First-principles data

Compound, Symmetry, Case, Functional, Lattice thermal conductivity (a) [W/(m K)], Lattice thermal conductivity (b) [W/(m K)], Lattice thermal conductivity (c) [W/(m K)]
BiAlO3, R-3, at 600 K, r2SCAN+rVV10, 8.3, 8.3, 1.7